First-principles data

Formula	Space group	Functional	Remark	Result
tetragonal Ag16 Ge1 Se32 Si7 Zn8	I-4, #82	r²SCANh	-	unit cell volume 3099 Å³; number of atoms in the cell 128; volume per atom 24.21 Å³
monoclinic Al1 Ga2 O6 Sc1	Cm, #8	PBEsol	-	unit cell volume 206.2 Å³; number of atoms in the cell 20
cubic Cr3 Pd1	Pm-3n, #223	r²SCAN	doubtful: the cells may be in different spin or electronic states, so their differences needn't come from the stated change	unit cell volume (8 atoms) 98.53 Å³; volume per atom 12.32 Å³
monoclinic Ge3 Ni2 Pt2 Si1	Pm, #6	revTPSS	-	unit cell volume 114.4 Å³; number of atoms in the cell 8
hexagonal Sc1 Te1	P6_3/mmc, #194	PBEsol	-	unit cell volume 194.8 Å³; number of formula units Z 4
RbDy2CuSeS3	Cmcm	r²SCAN	-	unit cell volume (32 atoms) 768.6 Å³
BaPtSi3	I4mm	r²SCAN+rVV10	-	unit cell volume (Z = 2) 195.3 Å³
monoclinic ordered Sc0.5In0.5N	C2/m, #12	LDA	-	unit cell volume (24 atoms) 278.4 Å³